HfZnCa₂S₅ (Cmc2₁) was studied in r²SCAN, where its hole effective mass along c equals 0.35 m0, its a-axis hole effective mass equals 0.97 m0 and its hole effective mass along b equals 1.4 m0.
GeS2 (P42/nmc) was studied in PET-OMat-S+D3(BJ) (machine-learned potential), where its formation energy from the elements equals -0.41 eV/atom. As measured, GeS2 (phase not stated) has a formation enthalpy of -125.4 kJ/mol, or -0.4332 eV/atom (298 K).
Within r²SCAN, IrRhVMg (P4mm) is found to have a N(E_F) including spin-orbit coupling of 0.62 per eV per atom and an E_coh (SOC) of 5.02 eV/atom.
Y8P3NS3 (R-3m) was studied in r²SCAN, where its P-site V_zz equals -0.87 ×10²¹ V/m², its quadrupole asymmetry parameter for phosphorus equals 0.19, its N-site V_zz equals -0.32 ×10²¹ V/m², its quadrupole asymmetry parameter for nitrogen equals 0.00, its magnitude of e²qQ/h at the N site equals 0.158 MHz and its highest nuclear quadrupole resonance frequency of nitrogen equals 0.118 MHz.
Within r²SCAN, NiRu₃ (Pmm2) is found to have an atomic volume of 12.8 Å³ per atom.
Pt₃Ta (Pmmn) was studied in r²SCAN, where its electron-phonon interaction constant λ_el-ph equals 0.44, its partial λ of the lowest three phonon branches relative to λ_tot equals 23 %, its superconducting T_c equals 0.49 K, its anisotropic superconducting transition temperature equals 0.66 K, its superconducting transition temperature from the McMillan formula equals 0.56 K and its superconducting transition temperature from the Allen–Dynes formula equals 0.57 K.
Within r2SCAN with HSE06 band edges, CaSn₃ on top of ZnO(101̄0) (remark: this method failed its lab check) is found to have an n-SBH of -0.12 eV and a p-SBH of 2.62 eV.
Within r2SCAN+rVV10, RbInAl2Br8 (R-3) is found to have a magnitude of e²qQ/h at the In site of 2.45 MHz, a highest nuclear quadrupole resonance frequency of indium of 0.409 MHz, an Al-site V_zz of -0.30 ×10²¹ V/m², a quadrupole asymmetry parameter for aluminum of 0.00, a magnitude of e²qQ/h at the Al site of 1.06 MHz and a highest nuclear quadrupole resonance frequency of aluminum of 0.318 MHz.